Calculated properties

* hexagonal La2O3, gold-on-lanthanum substitution: r2SCAN with HSE06 band edges (remark: further charges may be stable) N_unpaired (q = +3) 1, N_unpaired (q = +2) 0.00, N_unpaired (q = 0) 0.00, N_unpaired (q = -2) 0.00, N_unpaired (q = -4) 0.00
* Ga4SnO7 [Pmn21], antimony-on-tin substitution: r2SCAN with HSE06 band edges (remark: further charges may be stable) N_unpaired (q = +1) 0.00, N_unpaired (q = 0) 1, N_unpaired (q = -1) 0.00